MgHf2Zr in P4mm
functional: PET-OMAD-S (machine-learned potential)
cell volume V (Z = 1): 87.51 Å³

BaZnIn in C2/m, No. 12
functional: GGA-PBEsol
cell volume V (12 atoms): 331.4 Å³
volume per atom: 27.62 Å³

Fe₈Co₂GaSn in I4/mmm, No. 139
functional: HSE
remark: doubtful: it relaxed to a cell whose proportions differ from the given one's by over 8%
cell volume V: 322.0 Å³
number of formula units Z: 2

Fe2Co2PdPtMnNi in R3m
functional: MACE-MPA-0 (machine-learned potential)
cell volume V (hexagonal axes): 310.5 Å³
number of atoms in the cell: 24

Ti3InH in Pm-3m
functional: r²SCAN
cell volume V (5 atoms): 72.80 Å³

RhAl₆Ge₂ in P-62m, No. 189
functional: GGA-PBEsol
cell volume V: 146.8 Å³
number of formula units Z: 1
volume per atom: 16.32 Å³

HfSiO₄ in P-3m1, No. 164
functional: SevenNet-l3i5 (machine-learned potential)
cell volume V (Z = 2): 270.5 Å³
volume per atom: 22.55 Å³

InAl3AsSb3 in Pm
functional: SevenNet-0 (machine-learned potential)
cell volume V: 238.7 Å³
number of atoms in the cell: 8

TmScIn in P6₃/mmc, No. 194
functional: r²SCAN
cell volume V: 149.0 Å³
number of atoms in the cell: 6
volume per atom: 24.83 Å³

Sr₂MgP₂ in Cmc2₁, No. 36
functional: GGA-PBEsol
cell volume V: 522.8 Å³
number of atoms in the cell: 20

BiZrSi₂O₈ in I-4m2, No. 119
functional: r²SCAN
cell volume V: 279.1 Å³
number of atoms in the cell: 24

Pb2BiI in R-3m
functional: MACE-MPA-0 (machine-learned potential)
cell volume V (hexagonal axes): 469.9 Å³
number of atoms in the cell: 12

NbSn₂S₃Se₃ in P3m1, No. 156
functional: PBE+D3(BJ)
cell volume V: 201.5 Å³
number of atoms in the cell: 9

AgCu3F9 in P21/m
functional: r²SCAN
cell volume V: 312.3 Å³
number of atoms in the cell: 26

MgAg₂GeSe₄ in I-4, No. 82
functional: PET-MAD-S 1.6 (machine-learned potential)
cell volume V (Z = 2): 413.1 Å³

V₅Al in C2/m, No. 12
functional: r²SCAN
cell volume V: 163.3 Å³
number of atoms in the cell: 12

SiC in P-6m2, No. 187
functional: GGA-PBEsol
cell volume V: 18.23 Å³
number of atoms in the cell: 2
volume per atom: 9.115 Å³

VO₂ in I4₁/amd, No. 141
functional: r2SCAN+U
cell volume V (12 atoms): 131.3 Å³
volume per atom: 10.94 Å³

AgAu₃Ga₄O₈ in R-3m, No. 166
functional: PBE0+SOC
cell volume V (hexagonal axes): 577.4 Å³
number of atoms in the cell: 48

CaF₂ in Fm-3m, No. 225
functional: r²SCAN
cell volume V: 160.9 Å³
number of atoms in the cell: 12

L10 PdHg
functional: MACE-MPA-0 (machine-learned potential)
cell volume V (Z = 1): 36.07 Å³

SmAu₄Cd₂ in I4/mmm, No. 139
functional: r²SCAN
cell volume V: 282.2 Å³
number of formula units Z: 2
volume per atom: 20.16 Å³

D03 Fe₃Ga
functional: GGA-PBEsol
cell volume V: 182.1 Å³
number of atoms in the cell: 16

NaFe₂O₃ in P-3m1, No. 164
functional: r2SCAN+rVV10
cell volume V (6 atoms): 61.38 Å³